Compound, Space group, Case, Method, Remark, Result
CuMnTe4, "P2/m, #10", -, r2SCAN+rVV10, -, "sizes of spin moments (with spin-orbit coupling, Mn) 3.91 μB; net spin moment (with spin-orbit coupling) 3.78 μB per formula unit"
CuMg14AlO16, "P4/mmm, #123", temperature: 600 K, DFT (r2SCAN), -, frequency below which heat is carried in 100 nm grains (50%) 192 cm-1; frequency below which heat is carried in 100 nm grains (90%) 455 cm-1
C8HN4O2Rb, "P21/c, #14", -, r2SCAN+rVV10, -, mean electron effective mass 5.00 m_e
LuCuB5O10, "Ibam, #72", -, r2SCAN+U, -, site moments (Cu) 0.74 μB
Y4ZnS2, "Cmcm, #63", -, DFT (r2SCAN), -, field gradient Vzz (Zn) -1.78 ×10²¹ V/m²; field gradient's asymmetry (Zn) 0.05; quadrupole coupling size (Zn) 5.25 MHz; highest NQR line (Zn) 1.57 MHz; field gradient Vzz (S) -0.52 ×10²¹ V/m²; field gradient's asymmetry (S) 0.85
Co3NiAl4, "P3m1, #156", -, DFT (PBEsol), -, net magnetic moment 0.49 μB/atom
Cu5Sn, "P2/m, #10", -, hybrid DFT (HSE06), -, density of states within about 0.4 eV of the Fermi level 0.217 states/eV per atom
LaMgGe2, "Pnma, #62", -, DFT (r2SCAN), -, nearest neighbours (Ge–Ge) 2.59 Å; nearest neighbours (Mg–Ge) 2.70 Å; nearest neighbours (La–Ge) 3.17 Å
Sc3Cu4Ge4, Immm, -, DFT (r2SCAN), -, shear modulus 72 GPa; Young's modulus 180 GPa
MgRhPd14, "Amm2, #38", -, r2SCAN+SOC, -, spin magnetisation 0.28 T
Ti5FeSb3, "P63/mcm, #193", -, DFT (r2SCAN), -, shear modulus 59 GPa; Young's modulus 151 GPa
WRu2In, "Fm-3m, #225", -, HSE12s, -, volume 15.2 Å³/atom
CdCo2P2, "I4/mmm, #139", biaxially strained by +1.5% in the (100) plane, hybrid DFT (HSE06), -, computed band gap 0.00 eV
HgCd4SeTe4, "Cm, #8", under an applied pressure of 4.5 GPa, DFT (r2SCAN), -, computed smallest direct gap 0.855 eV
BaCoS2, "P-1, #2", "(010) face, terminated by S over Ba", DFT (r2SCAN), -, moment within spheres of topmost atoms (Co) 2.22 μB
Cd4AlPTe4, "P21, #4", -, r2SCAN+rVV10, -, volume 31.1 Å³/atom
barium diselenide, "C2/c, #15", "P_Se, under the most favorable growth conditions for the defect", r2SCAN+rVV10 with HSE06 band edges, -, formation energy with Fermi level in mid gap 2.21 eV
"Lu3Si5 on Si(001), with segregated Be", -, -, DFT (r2SCAN), -, interface energy 0.67 J/m²
quartz (silicon dioxide), "P3221, #154", Hf_Si–V_Si pair, DFT (r2SCAN), a lower state of Hf_Si–v_Si(+1) may be missing; Hf_Si–v_Si can rearrange into a lower defect, transition level above valence band (+1/0) 0.24 eV
CaO2, Cmcm, -, PBEsol+D3, -, lowest optical phonon at the zone centre (negative if imaginary) -39.14 cm⁻¹
MnFeAl2, P4/mmm, -, MACE-MPA-0 (machine-learned potential), -, formation energy -0.32 eV/atom
ordered Sr0.5Ca0.5Br2, "P2/m, #10", -, r2SCAN+rVV10, -, "electrons per atom (filled shells, Br 4p) 5.7; band centre from the valence band top (filled shells, Br 4p) -1.27 eV"
cesium hexaiodotellurate, "Fm-3m, #225", Sr_Cs, r2SCAN+rVV10 with HSE06 band edges, further charges may be stable, unpaired electrons (charge +1) 0.00; unpaired electrons (charge 0) 1
ordered NiGe0.5Si0.5, "Pmc21, #26", "(011) face, terminated by Ge over Ge and 2 Ni and, on the other side, terminated by Si over Si and 2 Ni", DFT (r2SCAN), -, mean surface energy 1.70 J/m²; mean tensile surface stress averaged over directions 3.0 N/m
ZrSe1.875S1.125, "P21/m, #11", random solid solution, hybrid DFT (HSE06), -, "gaps to the conduction edge at other points (zone-boundary point k = (0.5, 0, −0.5)) 1.51 eV; gaps to the conduction edge at other points (zone-boundary point k = (0, 0, 0.5)) 1.52 eV"
Cs2Pd(SO4)2, "P-1, #2", -, DFT (r2SCAN), -, field gradient Vzz (Cs) -6.73 ×10²¹ V/m²; field gradient's asymmetry (Cs) 0.97; quadrupole coupling size (Cs) 0.558 MHz; highest NQR line (Cs) 0.107 MHz; field gradient Vzz (S) -2.98 ×10²¹ V/m²; field gradient's asymmetry (S) 0.75
K3Au3As2, "R-3m, #166", -, r2SCAN+SOC, -, r2SCAN gap with the coupling 0.83 eV
B3AsO6, "C2/c, #15", -, DFT (r2SCAN), -, energy above hull 92 meV/atom; cohesive energy 5.98 eV/atom; density 3.30 g/cm³
"Si–N–O glass (40 at.% Si, 40 at.% N and 20 at.% O)", -, "Si_O, averaged over sites", hybrid DFT (HSE06), this method missed its lab check in oxides; a learned potential made the glass, vertical level above valence band (charge -2 to -1) 2.22 eV; vertical level below conduction band (charge -2 to -1) 2.44 eV
La5BiS4, "I4/mmm, #139", -, r2SCAN+rVV10, -, nearest neighbours (La–S) 2.88 Å; nearest neighbours (La–Bi) 3.03 Å
Sr8PtIn2, "C2/m, #12", -, DFT (r2SCAN), -, plasma frequency 1.64 eV; rms Fermi velocity 2.35 ×10⁵ m/s; resistivity times mean free path 47.2 ×10⁻¹⁶ Ω m²; lowest plasma frequency 1.46 eV; highest plasma frequency 1.77 eV; resistivity times mean free path along best axis 42.6 ×10⁻¹⁶ Ω m²
AgIn3Se5, P1, -, r2SCAN+rVV10 shifted to the HSE06 gap, -, computed onset above band gap 0.08 eV; onset of direct absorption at 10 per μm 2.65 eV; direct absorption at 589 nm 5.9 per μm; efficiency of an ideal solar cell 0.5 μm thick by direct absorption 30.4 %